First-principles data

r²SCAN run on Ti2NbTl (#63) finished: total spin moment per formula unit = 0.00 μB
HSE run on Rb2KNaTc2O3(PO4)2 (#146) finished: total spin moment per formula unit = 0.00 μB
r2SCAN+rVV10 run on CsBeSb (#139) finished: total spin moment per formula unit = 0.00 μB
r²SCAN run on LaRhIrAs2 (#129) finished: total spin moment per formula unit = 0.00 μB
PBE+U run on Ba3Fe2Si4O14 (C2) finished: total spin moment per formula unit = 0.00 μB
r²SCAN run on Ca3AlN3 (#176) finished: total spin moment per formula unit = 0.00 μB
r2SCAN+rVV10 run on PbLuCuS3 (#11) finished: total spin moment per formula unit = 0.00 μB
GGA-PBE run on RbLi2YF6 (#85) finished: total spin moment per formula unit = 0.00 μB
r2SCAN+U+rVV10 run on MnTiI2Cl2 (#10) finished: total spin moment per formula unit = 0.00 μB
AM05 run on Sc4NbV3Si4 (#121) finished: total spin moment per formula unit = 0.48 μB
r²SCAN run on Fe5B2Sn (#140) (remark: another spin order may be lower) finished: total spin moment per formula unit = 11.48 μB
r²SCAN run on Cs2InTiH6 (#225) (remark: another spin order may be lower) finished: total spin moment per formula unit = 1.0 μB
HSE run on HfNbV2N4 (#123) (remark: another spin order may be lower) finished: total spin moment per formula unit = 3.68 μB
r²SCAN run on Nb2Cr3Ni7P11S2 (P3m1) finished: total spin moment per formula unit = 0.00 μB
HSE run on Tm2O2Te (P-3m1) (remark: doubtful: the run may have ended in a false, metastable or unconverged electronic or spin state; other calculations of this phase find no net moment) finished: total spin moment per formula unit = 3.38 μB
r²SCAN run on Zr5S2 (C2/c) finished: total spin moment per formula unit = 0.00 μB
r²SCAN run on Y5Pd2Au (#140) (remark: the magnetic order is undecided) finished: total spin moment per formula unit = 0.65 μB
r²SCAN run on Cr6B (#47) finished: total spin moment per formula unit = 0.55 μB
GGA-PBEsol run on Mn2FeIr2CoAl2 (#115) (remark: another spin order may be lower) finished: total spin moment per formula unit = 7.01 μB
r2SCAN+rVV10 run on CsAg3Se2 (#12) finished: total spin moment per formula unit = 0.00 μB
PBE+U run on MgCoF4 (Cmmm) (remark: another spin order may be lower) finished: total spin moment per formula unit = 3.0 μB
r2SCAN+U run on Ti2Si2O7 (P-1) finished: total spin moment per formula unit = 0.00 μB
vdW-DF-cx run on SrSeCl (#12) finished: total spin moment per formula unit = 0.00 μB
r2SCAN+rVV10 run on Ta4MoSe9S (#160) finished: total spin moment per formula unit = 2.82 μB
r²SCAN run on V8Cr (I4/mmm) finished: total spin moment per formula unit = 0.00 μB
r2SCAN+rVV10 run on MnOF2 (P4/mmm) (remark: another spin order may be lower) finished: total spin moment per formula unit = 3.0 μB
r2SCAN+rVV10 run on double perovskite La2MgPtO6 finished: total spin moment per formula unit = 0.00 μB
r2SCAN+U run on NaMnO2 (I-42d) finished: total spin moment per formula unit = 0.00 μB
r²SCAN run on Pr7Ni29Ru6 (P-6) (remark: 4f moments left out) finished: total spin moment per formula unit = 16.64 μB
WC run on L21 VRu2Si (remark: not the ground state) finished: total spin moment per formula unit = 0.89 μB
GGA-PBE run on Sc3IrC4 (C2/m) finished: total spin moment per formula unit = 0.00 μB
r2SCAN+U run on Pb3Mn2PaO9 (#164) finished: total spin moment per formula unit = 7.00 μB